DFT results

formula, symmetry, functional, result
PdTi2Ge2, "P4/mbm, no. 127", GGA-PBEsol, volume of the conventional unit cell 154.4 Å³; number of formula units Z 2
Li2CuAsS4, "I-42m, no. 121", r²SCAN, volume of the conventional unit cell 307.6 Å³; number of atoms in the cell 16
Sb2Ga2S5Se, C2, PET-OMat-S+D3(BJ) (machine-learned potential), volume of the conventional unit cell (20 atoms) 489.3 Å³; volume per atom 24.46 Å³
BaAg2As2, "I4/mmm, no. 139", optB88-vdW, volume of the conventional unit cell 238.8 Å³; number of formula units Z 2